With DFT-PBE, we obtain for CoWP [No. 62] a unit cell volume (Z = 4) of 147.0 Å³ and a volume per atom of 12.25 Å³.

With PET-MAD-S 1.6 (machine-learned potential), we obtain for purple plague (AuAl2) [No. 225] a unit cell volume (Z = 4) of 219.1 Å³ and a volume per atom of 18.25 Å³.

With SevenNet-l3i5+D3(BJ) (machine-learned potential), we obtain for ZnIn2Te4 [No. 160] a unit cell volume (hexagonal axes) of 679.5 Å³, a number of formula units Z of 3 and a volume per atom of 32.36 Å³.

With DFT-PBEsol, we obtain for Sr2TiMnO6 [No. 123] (remark: not the ground state) a unit cell volume of 113.4 Å³, a number of formula units Z of 1 and a volume per atom of 11.34 Å³.

Calculations on BaSrBiTaO6 [Cm] with SevenNet-0 (machine-learned potential) yield a unit cell volume of 314.4 Å³ and a number of atoms in the cell of 20.

Calculations on Fe3ThN4 [No. 121] with DFT (r2SCAN) yield a unit cell volume (Z = 2) of 185.0 Å³.

With DFT-PBE, we obtain for Ni2Cu3 [R-3m] a unit cell volume (hexagonal axes, 15 atoms) of 171.4 Å³ and a volume per atom of 11.43 Å³.

With DFT-PBE, we obtain for MgCdSn2O6 [R3] a unit cell volume (hexagonal axes) of 376.5 Å³ and a number of formula units Z of 3.